Simulation summary

DFT-PBEsol run on Ca₂PtAu in #11 finished: cell volume V (8 atoms) = 185.9 Å³